DFT results

Formula & Symmetry & Functional & Result \\
\hline
SnW2Se6 & C2/m & DFT (LDA) & volume of the unit cell 391.4 Å³; number of atoms in the cell 18; volume per atom 21.74 Å³ \\
MgO & Fm-3m & r2SCAN+rVV10 & volume of the unit cell 73.84 Å³; number of formula units Z 4 \\
CaTaN2 & R-3m & DFT-PBE & volume of the unit cell (hexagonal axes) 146.0 Å³; number of formula units Z 3; volume per atom 12.17 Å³ \\
HfZr2PtAu2Al3 & Amm2 & DFT-r2SCAN & volume of the unit cell (18 atoms) 326.0 Å³ \\
Hf4AuC2As & P-6m2 & PET-OMat-S (machine-learned potential) & volume of the unit cell (Z = 1) 129.9 Å³ \\
SrMg6In2 & P4/mmm & DFT-PBEsol & volume of the unit cell 228.3 Å³; number of atoms in the cell 9; volume per atom 25.37 Å³ \\
CdHg2ZnTe4 & I-4 & r2SCAN+D3(BJ)-ATM & volume of the unit cell 528.8 Å³; number of formula units Z 2 \\
MnInO2(BO3) & P4bm & r2SCAN+U & volume of the unit cell 181.6 Å³; number of atoms in the cell 16 \\